Calculated properties

formula & space group & theory & result \\
\hline
zeta-FeZn13 & - & DFT-PBEsol & volume of the unit cell 385.3 Å³; number of atoms in the cell 28 \\
La2Ir2Ag & Cmmm & DFT-PBEsol & volume of the unit cell (10 atoms) 231.7 Å³ \\